DFT results

rev-vdW-DF2 run on PtS2 (P6_3mc) finished: unit-cell volume (Z = 2) = 115.1 Å³, volume per atom = 19.18 Å³
r²SCAN+rVV10 run on CaLa2IrO6 (P2_1/c) finished: volume of the unit cell = 272.0 Å³, number of formula units Z = 2
r²SCAN run on TiTaCr (Cmcm) finished: unit cell volume (Z = 24) = 1133 Å³
r²SCAN+rVV10 run on GdTbO2Br2 (P4mm) finished: volume of the unit cell = 121.4 Å³, number of atoms in the cell = 6
PBEsol run on La2CuAu3In4 (P-4m2) finished: conventional cell volume = 228.5 Å³, number of formula units Z = 1
r²SCAN run on YScGe2 (Amm2) finished: unit cell volume = 167.8 Å³, number of atoms in the cell = 8, volume per atom = 20.98 Å³
PBEsol run on Co2TiIn (Fm-3m) finished: volume of the unit cell = 214.9 Å³, number of formula units Z = 4
HSE06 run on Mg2HgN2 (C2/m) finished: cell volume = 297.8 Å³, number of atoms in the cell = 20, volume per atom = 14.89 Å³
EAM (force field) run on Al (I4/mmm) finished: cell volume (2 atoms) = 32.78 Å³
r²SCAN run on Y2Ir2Al (Immm) finished: volume of the conventional unit cell (10 atoms) = 201.7 Å³
r²SCAN+rVV10 run on GaNbBr8 (Pmmn) finished: cell volume V = 636.0 Å³, number of formula units Z = 2
r²SCAN+rVV10 run on C22H20N2O18U2 (P-1) finished: unit cell volume (64 atoms) = 631.7 Å³
BEEF-vdW run on La2CuAuZn4Ge2 (Amm2) finished: unit cell volume (Z = 2) = 407.0 Å³
LDA run on ordered Li4OBr0.5Cl1.5 (Amm2) finished: cell volume V (28 atoms) = 356.1 Å³
PBEsol run on ordered In0.75Ga0.25As (P-4m2) finished: volume of the conventional unit cell (8 atoms) = 214.2 Å³
HSE06 run on AgTlGeCl6 (P312) finished: conventional cell volume (9 atoms) = 271.7 Å³, volume per atom = 30.19 Å³
r²SCAN+rVV10 run on MoRe2Se4 (P1) finished: unit cell volume (14 atoms) = 295.1 Å³
PBEsol run on BaCuO6I (P-31m) finished: conventional cell volume (Z = 2) = 275.8 Å³
r²SCAN run on In2N (I-42d) finished: cell volume V = 228.5 Å³, number of formula units Z = 4
LDA run on ordered Ba0.5Ca0.5Rh3Ge2 (P6/mmm) finished: cell volume (12 atoms) = 204.4 Å³
optB88-vdW run on WMoTe4 (P-6m2) finished: unit cell volume = 161.2 Å³, number of formula units Z = 1, volume per atom = 26.87 Å³
vdW-DF run on Hf2SnS4Se2 (P-3m1) finished: cell volume V = 233.4 Å³, number of formula units Z = 1
r²SCAN run on Sc2Cu3Al (P63/mmc) finished: unit cell volume = 185.0 Å³, number of formula units Z = 2, volume per atom = 15.42 Å³
r²SCAN run on WNi9Pt2 (Immm) finished: unit cell volume (Z = 2) = 284.2 Å³, volume per atom = 11.84 Å³